Within r2SCAN meta-GGA, HfTi2Ge in Cmcm is found to have a magnetization M of 0.0 Bohr magnetons per atom.

CuGaMg<sub>2</sub>Se<sub>4</sub> in I-42m was studied in r2SCAN meta-GGA, where its ∂E<sub>g</sub>/∂p equals 77.1 meV/GPa, its calculated bandgap volume deformation potential α<sub>V</sub> equals -4.45 eV, its calculated change in the smallest direct energy gap per unit volumetric strain equals -4.45 eV and its B equals 57.7 GPa.

Within r2SCAN meta-GGA, In<sub>3</sub>O<sub>2</sub>Sc<sub>9</sub> in P-3m1 is found to have a plasma frequency ω<sub>p</sub> of 2.06 eV, a square root of the mean-square Fermi velocity of 2.36 ×10⁵ m/s, a ρλ of 29.1 ×10⁻¹⁶ Ω m², a smallest principal plasma frequency of 1.79 eV, a highest plasma frequency ω<sub>p</sub> in any direction of 2.18 eV and an electrical resistivity times electron mean free path (ρ·λ) for transport along the best axis of 24.8 ×10⁻¹⁶ Ω m².

Within WC, double perovskite Ba<sub>2</sub>MgMoO<sub>6</sub> is found to have a V/N of 13 Å³ per atom.